Computed values

ordered AlSb<sub>0.5</sub>P<sub>0.5</sub> in I-42d, pair: P Sb | PET-MAD, in a cluster expansion on structures that the potential relaxed and DFT didn't | disordering temperature by a learned potential's cluster expansion 470 K | temperature of full disorder by a learned potential's cluster expansion 500 K | share of antisites at 1000 K by a learned potential's cluster expansion 50 % | ordering energy by a learned potential's cluster expansion 15 meV per atom